DFT results

magnesium rhenium nitride (MgReN₃) in Cc, No. 9
functional: a learned potential, quasi-harmonic to first order, at constant pressure, without any electrons' part, on a structure that the potential relaxed and DFT didn't
heat capacity at constant pressure at 300 K by a learned potential: 88.5 J/(mol K)

As1 Ge1 Ni2 Sr1 in I4mm, No. 107
functional: r2SCAN
energy above hull: 38 meV/atom
cohesive energy: 4.21 eV/atom
states at Fermi level: 0.62 per eV per atom
unenhanced Sommerfeld coefficient: 7.35 mJ/(mol K²)
density: 6.61 g/cm³

intermetallic Ba₂Ag₆Ga₃ in P6̄2m, No. 189
functional: r2SCAN
energy above hull: 91 meV/atom
cohesive energy: 2.91 eV/atom
states at Fermi level: 0.65 per eV per atom
unenhanced Sommerfeld coefficient: 16.8 mJ/(mol K²)
density: 7.20 g/cm³

B2 Bi1 F1 O4 in P3₂, No. 145
functional: r2SCAN
vibrational entropy (50 K): 11.2 J/(mol K)
vibrational entropy (100 K): 35.2 J/(mol K)
vibrational entropy (200 K): 80.8 J/(mol K)
vibrational entropy (298 K): 122.4 J/(mol K)
vibrational entropy (600 K): 224.0 J/(mol K)
vibrational entropy (1000 K): 314.4 J/(mol K)

intermetallic Ag₅InSn in C2/c, No. 15
functional: r2SCAN
energy above hull: 42 meV/atom
cohesive energy: 2.85 eV/atom
states at Fermi level: 0.27 per eV per atom
unenhanced Sommerfeld coefficient: 4.41 mJ/(mol K²)
density: 9.54 g/cm³
formation energy with spin-orbit coupling: 0.008 eV/atom

PrCd11 in Pm-3m
functional: r2SCAN
energy above hull: 0.0 meV/atom
states at Fermi level: 0.28 per eV per atom
unenhanced Sommerfeld coefficient: 7.8 mJ/(mol K²)
density: 8.43 g/cm³

ruthenium cadmium phosphide (Ru₆Cd₅P) in Immm, No. 71, at 5 GPa
functional: PBEsol+DMFT
electronic heat capacity coefficient γ: 55.15 mJ/(mol K²)

intermetallic Rh₄Ni(0001) surface in R3̄m, No. 166, slab thickness = 10.7 Å
functional: PBEsol+DMFT
electronic heat capacity coefficient γ: 31.520 mJ/(mol K²)